Crystal, Space group, Method, Volume of the unit cell [Å³], Number of atoms in the cell
orthorhombic Ca3O9Sn2Zr, Cmmm, r²SCAN, 400.8, 30